Calculations on the (110) surface plane of Al2CuRu (space group P4/mmm) (6.4-Å-thick slab) with MACE-MPA-0 (machine-learned potential) yield a surface energy per unit area of 1.64 J m-2. With DFT-PBE, we obtain for the (100) surface of WCrSi4 (space group Cmmm) (6.6 Å film) (remark: doubtful: it includes the strain energy of another functional's geometry) a surface energy per unit area of 2.12 J m-2. With DFT-PBEsol, we obtain for the (11-20) surface of In2NAs (space group R3m) (7.7 Å film) a surface energy per unit area of 0.38 J m-2. Calculations on the (100) surface plane of iridium oxide (IrO2) (space group P4_2/mnm) (11.2-Å-thick slab) with DFT-PBEsol yield a surface energy per unit area of 2.28 J m-2. With DFT (r2SCAN), we obtain for the (001) surface of CaYSi2 (space group Pmma) a surface energy per unit area of 0.55 J m-2. With DFT-PBE, we obtain for the (100) surface plane of IrRu3 (space group Imm2) (4.0-Å-thick slab) (remark: doubtful: it includes the strain energy of another functional's geometry) a surface energy per unit area of 3.24 J m-2. With DFT-PBE, we obtain for the (100) surface of LiLa2Ir (space group Fm-3m) a surface energy per unit area of 0.47 J m-2. With r²SCAN+D4, we obtain for the (102) surface of CuKrI (space group P4/nmm) a surface energy per unit area of 0.11 J m-2. Calculations on the (110) surface of FePtNi2 (space group Pmmm) (8.5 Å film) with DFT-PBE yield a surface energy per unit area of 1.70 J m-2. Calculations on the (010) surface plane of PdPtSi2 (space group Pmc2_1) (6.1-Å-thick slab) with revPBE (remark: doubtful: it includes the strain energy of another functional's geometry) yield a surface energy per unit area of 1.79 J m-2. With SevenNet-l3i5 (machine-learned potential), we obtain for the (11-20) surface plane of ordered In0.5Ga0.5P0.5Sb0.5 (space group R3m) (8.4-Å-thick slab) a surface energy per unit area of 0.24 J m-2. With r²SCAN+SOC, we obtain for the (10-10) surface plane of ordered Hg0.5Zn0.5S (space group P6_3mc) (10.2-Å-thick slab) (remark: doubtful: it includes the strain energy of another functional's geometry) a surface energy per unit area of 0.36 J m-2.